Computed values

RaInO₆I in P312, trigonal; r2SCAN+D4; volume of the conventional unit cell (Z = 1) 150.0 Å³
Ba₂TiSnO₆ in Fm3̄m, cubic; LDA; volume of the conventional unit cell 522.0 Å³; number of atoms in the cell 40
FeNi₄Zn₂Sn in P4/mmm, tetragonal; PBEsol (remark: not the ground state); volume of the conventional unit cell (Z = 1) 98.36 Å³
TiTa₂Co₉ in P4/mmm, tetragonal; LAK; volume of the conventional unit cell 144.2 Å³; number of atoms in the cell 12
TlMgVO₄ in P31c, trigonal; r2SCAN; volume of the conventional unit cell (14 atoms) 241.9 Å³
Al₃O₄ in Imma, orthorhombic; r2SCAN+rVV10; volume of the conventional unit cell (Z = 4) 265.1 Å³; volume per atom 9.466 Å³
NiZr(BO3)2 in R-3; r2SCAN+U; volume of the conventional unit cell (hexagonal axes) 292.8 Å³; number of atoms in the cell 30; volume per atom 9.760 Å³
MnAl₄ in Im3̄m, cubic; r2SCAN; volume of the conventional unit cell (Z = 2) 178.8 Å³